Calculated properties

Q: What does r²SCAN give for the (100) facet of Y3Zn9Al2 [Immm] (outermost layer Y3Zn9Al2, subsurface Y3Zn9Al2)?
A: The outward relaxation of surface Al atoms relative to the slab center is -0.01 angstrom.

Q: What does r²SCAN+rVV10 give for the (001) facet of cesium tetrathiomolybdate (Cs2MoS4) [Pnma] (outermost layer Cs, subsurface 2 S)?
A: The outward relaxation of surface Cs atoms relative to the slab center is 0.04 angstrom.